Simulation summary

formula  space group  experiment  functional  remark  formation energy [eV per atom]
PtPdMg$_{2}$Sr$_{2}$Si$_{4}$  C222, orthorhombic  -  SCAN  doubtful: it includes the strain energy of another functional's geometry  -0.65
MgSrLiSiN$_{3}$  C2/m, monoclinic  -  DFT (r2SCAN)  -  -1.15
Ga$_{3}$Rh$_{4}$Ca$_{2}$Ge  P-4m2, tetragonal  -  DFT (r2SCAN)  -  -0.75
Al$_{2}$CuPSe$_{2}$  I-4m2, tetragonal  -  rSCAN  doubtful: it includes the strain energy of another functional's geometry  -0.76
InY$_{2}$Se  R-3m, rhombohedral  -  r²SCAN+rVV10  -  -1.31
In$_{3}$AgCa  I4mm, tetragonal  -  DFT (r2SCAN)  -  -0.35
ordered Ba$_{0.5}$Sr$_{0.5}$HfO$_{3}$  R3, rhombohedral  -  DFT (LDA)  -  -3.70
Pu$_{2}$AcCs$_{2}$O$_{7}$  P1, triclinic  -  DFT (r2SCAN)  -  -2.96
ScBaSe$_{2}$F  P4/mmm, tetragonal  -  DFT (r2SCAN)  -  -2.77
tausonite (strontium titanate)  -  formation enthalpy = -1672.4 kJ/mol (298 K)  r²SCAN+rVV10  -  -3.53
Co$_{2}$CaTlCl$_{8}$  P-1, triclinic  -  r²SCAN+U+rVV10  -  -1.33
Rh2CuAl3  P4/mmm  -  vdW-DF3-opt1  -  -0.80
SnO  Pmn21  SnO (tetragonal, P4/nmm): formation enthalpy = -286 kJ/mol  r²SCAN+rVV10  -  -1.33
GaPd$_{2}$Ba  Pmmn, orthorhombic  -  DFT (r2SCAN)  -  -0.73
Cu$_{6}$LiGe  P-6m2, hexagonal  -  MACE-MPA-0 (machine-learned potential)  -  -0.03
LaZnGe  Imma  -  vdW-DF2  doubtful: it includes the strain energy of another functional's geometry  -0.50
Cr6GaGe  Pm-3  -  DFT (LDA)  doubtful: it includes the strain energy of another functional's geometry  -0.14
CaCd  Pnma  -  AM05  doubtful: it includes the strain energy of another functional's geometry  -0.28
FeMnV$_{3}$  C2/m, monoclinic  -  DFT (r2SCAN)  -  -0.03
In$_{2}$CuNb  P4/mmm, tetragonal  -  hybrid DFT (HSE06)  -  -0.05
Zr3S4Se2  P3m1  -  rev-vdW-DF2  doubtful: it includes the strain energy of another functional's geometry  -1.59
PtMn$_{3}$  Pm-3n, cubic  -  hybrid DFT (HSE06)  not the ground state  -0.23
Ni$_{2}$Pt$_{7}$  P-31m, trigonal  -  DFT (r2SCAN)  -  -0.09
Mn$_{4}$Hf$_{3}$Si$_{4}$  Immm, orthorhombic  -  DFT (r2SCAN)  -  -0.61
Sr2FeMoO6  I4/m  -  DFT (r2SCAN)  -  -2.60
Bi$_{3}$SbS$_{3}$Te$_{3}$  Pm, monoclinic  -  DFT (r2SCAN)  doubtful: it includes the strain energy of another functional's geometry  -0.30
AlCo$_{2}$Ge  P4/mmm, tetragonal  -  DFT (r2SCAN)  -  -0.24
Sn$_{3}$InCaCs$_{3}$  Pnma, orthorhombic  -  DFT (r2SCAN)  -  -0.39
Pd$_{6}$Rh$_{6}$Mn$_{3}$Mg$_{8}$Ba$_{2}$  R-3m, rhombohedral  -  r²SCAN+rVV10  -  -0.53
Hf3Zr3RhSb2  P-62m  -  DFT (r2SCAN)  -  -0.72
SnZrSiO$_{6}$  C2/m, monoclinic  -  r²SCAN+rVV10  -  -2.93
La3Pt2Ga3  Cmcm  -  DFT (r2SCAN)  -  -0.99